First-principles data

Eliashberg theory (on r2SCAN's linear response, with PBEsol's spin-orbit correction) run on InNb₅SbTa in Pmm2, spin-orbit: if heavy finished: coherence length without defects = 9 nm, spread of the superconducting gap over the Fermi surface in r2SCAN, with any correction for spin-orbit coupling = 41 %, product of λ and the phonons' mean square energy in r2SCAN, with any correction for spin-orbit coupling = 345 meV²